DFT results

* Nb6PtSn (Pm-3), 119Sn Mössbauer spectrum: DFT (r2SCAN) isomer shift at Sn nuclei (CaSnO$_3$ or SnO$_2$ standard) 1.44 mm/s, tin quadrupole splitting Δ 0.00 mm/s
* ZnRu$_7$Si$_8$ (zinc ruthenium silicide) (No. 227), far pair: r2SCAN+D3(BJ) electronic density of states near the Fermi level (within about 0.4 eV) 0.212 states/eV per atom, pair association energy (negative favors association) -0.120 eV
* MgCd$_2$ZnTe$_4$ (magnesium cadmium zinc telluride) (No. 82): r2SCAN+rVV10 and r2SCAN single-crystal elastic constant C11 56.2 GPa, single-crystal elastic constant C12 37.4 GPa, single-crystal elastic constant C13 37.5 GPa, single-crystal elastic constant C33 56.6 GPa, single-crystal elastic constant C44 21.4 GPa, single-crystal elastic constant C66 21.9 GPa
* As1 Ga2 In2 P3 (No. 156): PET-OMAD-S (machine-learned potential) volume 23 Å³ per atom
* o-B$_6$S: r2SCAN+rVV10 magnetic moment per atom 0.0 μB per atom
* YSnF7 (P21/c), electrons: r2SCAN + SOC S (300 K, doping 1e+18 cm⁻³) -464 μV K⁻¹, S (300 K, doping 1e+19 cm⁻³) -269 μV K⁻¹, S (300 K, doping 1e+20 cm⁻³) -104 μV K⁻¹
* intermetallic TaIr$_3$Al$_2$ (No. 123): DFT (LDA) electronic density of states near the Fermi level (within about 0.2 eV) 0.268 states/eV per atom
* marcasite-type CoTe$_2$: r2SCAN + SOC orbital moment of Co for a-axis magnetisation 0.067 μ_B, Co orbital moment for magnetization along the b axis 0.066 μ_B